Calculations on Ruddlesden-Popper Ba2SnO4 (I4/mmm) with HSEsol yield a magnetic moment per formula unit of 0.00 μB.

Calculations on C₃N (P6/mmm, No. 191) with r²SCAN yield a magnetic moment per formula unit of 0.00 μB.

Calculations on SrCoOS (Pmmm) with revPBE (remark: doubtful; another spin order may be lower) yield a magnetic moment per formula unit of 2.23 μB.

With r²SCAN, we obtain for ZnBe₃O₄ (I-42m, No. 121) a magnetic moment per formula unit of 0.00 μB.

Calculations on Fe₂CoNiP₈ (P1, No. 1) with r²SCAN (remark: the magnetic order is undecided) yield a magnetic moment per formula unit of 1.00 μB.

With r²SCAN, we obtain for AgGaS2 (I4/mcm) a magnetic moment per formula unit of 0.00 μB.

Calculations on Na₁₄MnNiO₉ (P3, No. 143) with PBE+U (remark: another spin order may be lower) yield a magnetic moment per formula unit of 7.0 μB.

Calculations on HgZn2Se3 (Cmc21) with r²SCAN yield a magnetic moment per formula unit of 0.00 μB.